First-principles data

According to DFT (r2SCAN), La2Ni4IrSn3 (P-4m2) has a density of states at the Fermi level with spin-orbit coupling of 0.82 per eV per atom.
At the DFT (r2SCAN) level, CaPdPt2B (P4/mmm) shows a density of states at the Fermi level with spin-orbit coupling of 0.42 per eV per atom.
According to DFT (r2SCAN), La3Ir5Al6 (Pmmn) has a density of states at the Fermi level with spin-orbit coupling of 0.51 per eV per atom and an atomisation energy per atom including spin-orbit effects of 5.51 eV atom⁻¹.
According to DFT (r2SCAN), C15b Laves phase MgCu4Sn has a density of states at the Fermi level with spin-orbit coupling of 0.14 per eV per atom.
According to DFT (r2SCAN), Nb3V8Au (P3m1) has a density of states at the Fermi level with spin-orbit coupling of 1.00 per eV per atom.
At the r²SCAN+rVV10 level, La4SnPTe2 (P2/m) shows a density of states at the Fermi level with spin-orbit coupling of 0.33 per eV per atom.
According to DFT (r2SCAN), Sc2Zn2Sn (P4/mbm) has a density of states at the Fermi level with spin-orbit coupling of 0.36 per eV per atom.
According to DFT (r2SCAN), Ta2NbMo (P4/mmm) has a density of states at the Fermi level with spin-orbit coupling of 1.13 per eV per atom.